orthorhombic TiCr₃ in #71; DFT (PBEsol); energy of formation 0.01 eV per atom
trigonal YGaO₂ in #156; r2SCAN meta-GGA; energy of formation -2.79 eV per atom
orthorhombic Cu₃Si in #65; r2SCAN+SOC; energy of formation 0.02 eV per atom [measured: Cu3Si (phase not stated): formation enthalpy -13.6 kJ/mol]
orthorhombic Cd₄AsSe₂I in #40; DFT (PBEsol); energy of formation -0.42 eV per atom
rhombohedral VSb₃Se₈ in #166; vdW-DF2; energy of formation -0.25 eV per atom
L12 TiAl₃ in #221; r2SCAN+SOC; energy of formation -0.42 eV per atom [measured: TiAl3 (I4/mmm): formation enthalpy -35 kcal/mol (298 K)]
rhombohedral AmGeO in #166; r2SCAN meta-GGA; energy of formation -2.02 eV per atom
Cs2TiClBr5 in I4mm; DFT-LDA (remark: doubtful: it includes the strain energy of another functional's geometry); energy of formation -1.88 eV per atom
Rh2WO6 in P-31m; r2SCAN meta-GGA; energy of formation -1.47 eV per atom
tetragonal Pd₃PtNi₄Ge₂Si₂ in #107; r2SCAN+rVV10; energy of formation -0.55 eV per atom
rhombohedral Fe₂ScTiO₆ in #146; r2SCAN+U; energy of formation -2.67 eV per atom
orthorhombic La₂AlSi₂ in #71; r2SCAN+SOC; energy of formation -0.69 eV per atom
cubic Cs₂YCuBr₆ in #225; r2SCAN+rVV10; energy of formation -1.78 eV per atom
orthorhombic Rh₂ZrS₅ in #63; r2SCAN+rVV10; energy of formation -0.98 eV per atom
cubic La₂AlRhO₆ in #225; r2SCAN meta-GGA; energy of formation -2.94 eV per atom
trigonal Rb₃Gd(BO₃)₂ in #164; r2SCAN meta-GGA; energy of formation -2.62 eV per atom
trigonal V₂SSe₂Te in #156; DFT-LDA (remark: doubtful); energy of formation -0.70 eV per atom
monoclinic BaZr₃O₄N₂ in #12; r2SCAN meta-GGA; energy of formation -2.81 eV per atom
tetragonal YBiO₂Br₂ in #99; r2SCAN+rVV10; energy of formation -2.28 eV per atom
hexagonal Ba₃MgRh₂O₉ in #194; r2SCAN meta-GGA; energy of formation -2.11 eV per atom
monoclinic Li₄CrF₆ in #14; r2SCAN+U; energy of formation -3.00 eV per atom
hexagonal TbInO₃ in #185; MS2; energy of formation -2.61 eV per atom
tetragonal Sr₄HgSi in #107; r2SCAN meta-GGA; energy of formation -0.31 eV per atom
Y5Ir3 in P4/ncc; r2SCAN meta-GGA; energy of formation -0.83 eV per atom
PdPtF6 in R-3; HSE06 hybrid DFT (remark: doubtful: it relaxed to a cell whose proportions differ from the given one's by over 8%); energy of formation -1.24 eV per atom
Sn₀.₀₅Cd₀.₉₅Se in #186, random substitutional alloy; r2SCAN+rVV10; energy of formation -0.69 eV per atom
hexagonal BaNi₂Ga₉ in #191; r2SCAN meta-GGA; energy of formation -0.33 eV per atom
tetragonal CsLaTe₄ in #125; r2SCAN+rVV10; energy of formation -1.22 eV per atom
tetragonal MgSnSe₂ in #129; PET-OMAD-S (machine-learned potential); energy of formation -0.81 eV per atom
tetragonal Ag₄MnSe₄ in #121; r2SCAN meta-GGA; energy of formation -0.23 eV per atom
rhombohedral In₄N₂PSb in #160; r2SCAN+rVV10; energy of formation 0.06 eV per atom
rhombohedral YGaSe₂ in #166; r2SCAN+rVV10; energy of formation -1.41 eV per atom